Calculated properties

With r2SCAN+rVV10, we obtain for CdAl2Te3Se (P1, No. 1) a band centre from the valence band top (filled shells, Te 5p) of -1.91 eV, an electrons per atom (filled shells, Se 4p) of 4.7 and a band centre from the valence band top (filled shells, Se 4p) of -2.54 eV.